Simulation summary

Crystal & Symmetry & Theory & Vibrational free energy (50 K) [meV/atom] & Vibrational free energy (100 K) [meV/atom] & Vibrational free energy (200 K) [meV/atom] & Vibrational free energy (298 K) [meV/atom] & Vibrational free energy (600 K) [meV/atom] & Vibrational free energy (1000 K) [meV/atom] \\
\hline
Zr$_{5}$Sn$_{3}$P & #193 & DFT-r2SCAN & 31 & 27 & 8 & -21 & -155 & -391 \\
MgMo2O2(PO4)2 & P-1 & r²SCAN+U & 88 & 87 & 81 & 68 & -3 & -150 \\
Cu$_{2}$Al$_{2}$Se$_{3}$S & #5 & DFT-r2SCAN & 37 & 33 & 15 & -12 & -140 & -367 \\
BaCaPb & #62 & DFT-r2SCAN & 15 & 6 & -27 & -73 & -256 & -559 \\